Formula	Symmetry	Case	Method	Adsorption energy of CO by r2SCAN [eV]
Pd4Cu5Al	No. 2	(100) slab	DFT (r2SCAN)	-1.40